Calculated properties

Cs3ZnCl5 (#140) was studied in r2SCAN+rVV10, where its valence-band hole effective mass within the ab plane equals 2.7 m_e and its hole effective mass along the c axis equals 21 m_e.
K2S2O5 (#11) was studied in DFT-r2SCAN, where its effective mass of holes in the b direction equals 7.9 m_e, its hole effective mass at 12 degrees from the crystallographic c direction equals 8.2 m_e and its mh* (12° from a*) equals 22 m_e.
Within r2SCAN+rVV10, C7H13N3O3 (#2) is found to have a hole mass along an axis tilted 14° from [111] of 8.1 m_e and a hole mass along an axis tilted 12° from [10−1] of 25 m_e.
Within r2SCAN+U, LiFeGe2O6 (#15) is found to have a hole effective mass mh* at 15° from [100] of 2.0 m_e, an effective mass of holes in the b direction of 2.9 m_e and a hole effective mass at 15° from the normal to the ab plane of 14 m_e.
Within DFT-r2SCAN, strontium magnesium tantalate (Sr3MgTa2O9) (#164) is found to have a valence-band hole effective mass within the ab plane of 1.9 m_e and a hole effective mass along the c axis of 1.9 m_e.
PbBr3 (C2/m) was studied in r2SCAN+rVV10, where its hole effective mass mh* at 16° from [100] equals 1.2 m_e, its effective mass of holes in the b direction equals 2.5 m_e and its hole effective mass at 16° from the normal to the ab plane equals 9.8 m_e.
CsCmSe2 (R-3m) was studied in r2SCAN+rVV10, where its valence-band hole effective mass within the ab plane equals 0.58 m_e and its hole effective mass along the c axis equals 6.9 m_e.
Within r2SCAN+rVV10, KHC5O4S2 (#14) is found to have an effective mass of holes in the b direction of 4.6 m_e.